First-principles data

MgGaAl (space group Pnma), (112)-oriented surface / r2SCAN / surface energy: 0.8 J/m2